{"compound": "Zn4Ga4Sn", "space_group": "C2/m", "method": "r²SCAN", "spectral reflectance R(λ) at 450 nm [%]": 84, "spectral reflectance R(λ) at 550 nm [%]": 83, "spectral reflectance R(λ) at 633 nm [%]": 83, "spectral reflectance R(λ) at 650 nm [%]": 83}
{"compound": "PdSn4S3", "space_group": "Pm", "method": "r2SCAN+rVV10", "spectral reflectance R(λ) at 450 nm [%]": 46, "spectral reflectance R(λ) at 550 nm [%]": 50, "spectral reflectance R(λ) at 633 nm [%]": 46, "spectral reflectance R(λ) at 650 nm [%]": 45}
{"compound": "SrZn2InGe", "space_group": "I4mm", "method": "r²SCAN", "spectral reflectance R(λ) at 450 nm [%]": 59, "spectral reflectance R(λ) at 550 nm [%]": 53, "spectral reflectance R(λ) at 633 nm [%]": 49, "spectral reflectance R(λ) at 650 nm [%]": 50}
{"compound": "BaPd12Si6", "space_group": "R-3m", "method": "r²SCAN", "spectral reflectance R(λ) at 450 nm [%]": 43, "spectral reflectance R(λ) at 550 nm [%]": 52, "spectral reflectance R(λ) at 633 nm [%]": 48, "spectral reflectance R(λ) at 650 nm [%]": 48}
{"compound": "NbPdAl", "space_group": "Cmcm", "method": "r²SCAN", "spectral reflectance R(λ) at 450 nm [%]": 50, "spectral reflectance R(λ) at 550 nm [%]": 52, "spectral reflectance R(λ) at 633 nm [%]": 57, "spectral reflectance R(λ) at 650 nm [%]": 58}
{"compound": "Fe5Co", "space_group": "Cmmm", "method": "r²SCAN", "spectral reflectance R(λ) at 450 nm [%]": 51, "spectral reflectance R(λ) at 550 nm [%]": 52, "spectral reflectance R(λ) at 633 nm [%]": 54, "spectral reflectance R(λ) at 650 nm [%]": 55}
{"compound": "LaRhS", "space_group": "P-6m2", "method": "r²SCAN", "spectral reflectance R(λ) at 450 nm [%]": 40, "spectral reflectance R(λ) at 550 nm [%]": 47, "spectral reflectance R(λ) at 633 nm [%]": 47, "spectral reflectance R(λ) at 650 nm [%]": 48}
{"compound": "Pt4AuZn", "space_group": "P4/mmm", "method": "r²SCAN", "spectral reflectance R(λ) at 450 nm [%]": 59, "spectral reflectance R(λ) at 550 nm [%]": 66, "spectral reflectance R(λ) at 633 nm [%]": 67, "spectral reflectance R(λ) at 650 nm [%]": 68}
{"compound": "TiRh4Zn2Ge", "space_group": "P4/mmm", "method": "r²SCAN", "spectral reflectance R(λ) at 450 nm [%]": 54, "spectral reflectance R(λ) at 550 nm [%]": 52, "spectral reflectance R(λ) at 633 nm [%]": 50, "spectral reflectance R(λ) at 650 nm [%]": 49}
{"compound": "Zr3Pd2Zn", "space_group": "P4/mmm", "method": "r²SCAN", "spectral reflectance R(λ) at 450 nm [%]": 44, "spectral reflectance R(λ) at 550 nm [%]": 57, "spectral reflectance R(λ) at 633 nm [%]": 62, "spectral reflectance R(λ) at 650 nm [%]": 63}
{"compound": "Mg2Ni2AuZn5", "space_group": "P4/mbm", "method": "r²SCAN", "spectral reflectance R(λ) at 450 nm [%]": 61, "spectral reflectance R(λ) at 550 nm [%]": 61, "spectral reflectance R(λ) at 633 nm [%]": 67, "spectral reflectance R(λ) at 650 nm [%]": 69}
{"compound": "EuCoOS", "space_group": "P63mc", "method": "r²SCAN", "spectral reflectance R(λ) at 450 nm [%]": 14, "spectral reflectance R(λ) at 550 nm [%]": 12, "spectral reflectance R(λ) at 633 nm [%]": 15, "spectral reflectance R(λ) at 650 nm [%]": 15}
{"compound": "Ti6CrIr5", "space_group": "Cmmm", "method": "r²SCAN", "spectral reflectance R(λ) at 450 nm [%]": 53, "spectral reflectance R(λ) at 550 nm [%]": 59, "spectral reflectance R(λ) at 633 nm [%]": 59, "spectral reflectance R(λ) at 650 nm [%]": 58}
{"compound": "TaMo7", "space_group": "Pmmm", "method": "r²SCAN", "spectral reflectance R(λ) at 450 nm [%]": 59, "spectral reflectance R(λ) at 550 nm [%]": 58, "spectral reflectance R(λ) at 633 nm [%]": 59, "spectral reflectance R(λ) at 650 nm [%]": 60}
{"compound": "Ba2Zn2Al", "space_group": "C2/m", "method": "r²SCAN", "spectral reflectance R(λ) at 450 nm [%]": 49, "spectral reflectance R(λ) at 550 nm [%]": 48, "spectral reflectance R(λ) at 633 nm [%]": 52, "spectral reflectance R(λ) at 650 nm [%]": 53}
{"compound": "Ir7Si", "space_group": "Fm-3m", "method": "r²SCAN", "spectral reflectance R(λ) at 450 nm [%]": 69, "spectral reflectance R(λ) at 550 nm [%]": 67, "spectral reflectance R(λ) at 633 nm [%]": 67, "spectral reflectance R(λ) at 650 nm [%]": 67}
{"compound": "TiRh2Au", "space_group": "P4/mmm", "method": "r²SCAN", "spectral reflectance R(λ) at 450 nm [%]": 68, "spectral reflectance R(λ) at 550 nm [%]": 66, "spectral reflectance R(λ) at 633 nm [%]": 65, "spectral reflectance R(λ) at 650 nm [%]": 65}
{"compound": "Ba3Au4In4", "space_group": "Immm", "method": "r²SCAN", "spectral reflectance R(λ) at 450 nm [%]": 44, "spectral reflectance R(λ) at 550 nm [%]": 59, "spectral reflectance R(λ) at 633 nm [%]": 63, "spectral reflectance R(λ) at 650 nm [%]": 65}
{"compound": "SrLa2YIr", "space_group": "P4/mmm", "method": "r²SCAN", "spectral reflectance R(λ) at 450 nm [%]": 48, "spectral reflectance R(λ) at 550 nm [%]": 53, "spectral reflectance R(λ) at 633 nm [%]": 48, "spectral reflectance R(λ) at 650 nm [%]": 47}
{"compound": "RuCuZn3", "space_group": "Cmcm", "method": "r²SCAN", "spectral reflectance R(λ) at 450 nm [%]": 48, "spectral reflectance R(λ) at 550 nm [%]": 49, "spectral reflectance R(λ) at 633 nm [%]": 53, "spectral reflectance R(λ) at 650 nm [%]": 54}
{"compound": "1T-titanium ditelluride", "method": "r2SCAN+rVV10", "spectral reflectance R(λ) at 450 nm [%]": 37, "spectral reflectance R(λ) at 550 nm [%]": 36, "spectral reflectance R(λ) at 633 nm [%]": 33, "spectral reflectance R(λ) at 650 nm [%]": 35}
{"compound": "Ni2In-type MnFeGe", "space_group": "P63/mmc", "method": "r²SCAN", "spectral reflectance R(λ) at 450 nm [%]": 48, "spectral reflectance R(λ) at 550 nm [%]": 52, "spectral reflectance R(λ) at 633 nm [%]": 52, "spectral reflectance R(λ) at 650 nm [%]": 53}
{"compound": "Co3Zn2", "space_group": "R-3m", "method": "r²SCAN", "spectral reflectance R(λ) at 450 nm [%]": 56, "spectral reflectance R(λ) at 550 nm [%]": 62, "spectral reflectance R(λ) at 633 nm [%]": 63, "spectral reflectance R(λ) at 650 nm [%]": 63}
{"compound": "Ti6VTe2", "space_group": "P-62m", "method": "r²SCAN", "spectral reflectance R(λ) at 450 nm [%]": 52, "spectral reflectance R(λ) at 550 nm [%]": 50, "spectral reflectance R(λ) at 633 nm [%]": 55, "spectral reflectance R(λ) at 650 nm [%]": 56}
{"compound": "Ti7Al6", "space_group": "R-3m", "method": "r²SCAN", "spectral reflectance R(λ) at 450 nm [%]": 51, "spectral reflectance R(λ) at 550 nm [%]": 56, "spectral reflectance R(λ) at 633 nm [%]": 60, "spectral reflectance R(λ) at 650 nm [%]": 60}
{"compound": "HfPt6Cu", "space_group": "P4/mmm", "method": "r²SCAN", "spectral reflectance R(λ) at 450 nm [%]": 64, "spectral reflectance R(λ) at 550 nm [%]": 61, "spectral reflectance R(λ) at 633 nm [%]": 55, "spectral reflectance R(λ) at 650 nm [%]": 54}
{"compound": "LaAu2Al4Ge", "space_group": "P4/nmm", "method": "r²SCAN", "spectral reflectance R(λ) at 450 nm [%]": 50, "spectral reflectance R(λ) at 550 nm [%]": 49, "spectral reflectance R(λ) at 633 nm [%]": 47, "spectral reflectance R(λ) at 650 nm [%]": 47}
{"compound": "PdAs4", "space_group": "P21/c", "method": "r²SCAN", "spectral reflectance R(λ) at 450 nm [%]": 44, "spectral reflectance R(λ) at 550 nm [%]": 43, "spectral reflectance R(λ) at 633 nm [%]": 42, "spectral reflectance R(λ) at 650 nm [%]": 42}
{"compound": "ScNiRhSi2", "space_group": "I-4m2", "method": "r²SCAN", "spectral reflectance R(λ) at 450 nm [%]": 43, "spectral reflectance R(λ) at 550 nm [%]": 51, "spectral reflectance R(λ) at 633 nm [%]": 57, "spectral reflectance R(λ) at 650 nm [%]": 57}
{"compound": "K8PbTe6", "space_group": "I-42m", "method": "r2SCAN+rVV10", "spectral reflectance R(λ) at 450 nm [%]": 24, "spectral reflectance R(λ) at 550 nm [%]": 20, "spectral reflectance R(λ) at 633 nm [%]": 14, "spectral reflectance R(λ) at 650 nm [%]": 14}
{"compound": "Li2MgTl", "space_group": "Fm-3m", "method": "r²SCAN", "spectral reflectance R(λ) at 450 nm [%]": 77, "spectral reflectance R(λ) at 550 nm [%]": 74, "spectral reflectance R(λ) at 633 nm [%]": 55, "spectral reflectance R(λ) at 650 nm [%]": 53}
{"compound": "La3Ru3Al", "space_group": "Cmcm", "method": "r²SCAN", "spectral reflectance R(λ) at 450 nm [%]": 58, "spectral reflectance R(λ) at 550 nm [%]": 58, "spectral reflectance R(λ) at 633 nm [%]": 58, "spectral reflectance R(λ) at 650 nm [%]": 58}